Computed values

## L10 CoPt in P4/mmm, +4.5% biaxial strain in the (001) plane, other dimensions held
PBEsol+DMFT results
electronic heat capacity coefficient γ: 81.46 mJ/(mol K²)

## Pd5Ni7 in C2/m, No. 12
PBEsol+DMFT results
electronic heat capacity coefficient γ: 300.2 mJ/(mol K²)

## L12-ordered Ni3Co, +1.6% biaxial strain in the (001) plane
PBEsol+DMFT results
electronic heat capacity coefficient γ: 110.80 mJ/(mol K²)

## Ti3As in Pm-3n, No. 223
PBEsol+DMFT results
electronic heat capacity coefficient γ: 19.600 mJ/(mol K²)

## V3MoS5Se3 in P3m1, No. 156, on the lattice of W3MoS5Se3
PBEsol+DMFT results
electronic heat capacity coefficient γ: 40.52 mJ/(mol K²)

## Nb2W in C2/m, No. 12
PBEsol+DMFT results
electronic heat capacity coefficient γ: 7.359 mJ/(mol K²)

## HfCo3 in Pm-3m, No. 221, on the lattice of HfIr3
PBEsol+DMFT results
electronic heat capacity coefficient γ: 62.88 mJ/(mol K²)

## FeNiGe4 in Cmmm, No. 65
PBEsol+DMFT results
electronic heat capacity coefficient γ: 22.098 mJ/(mol K²)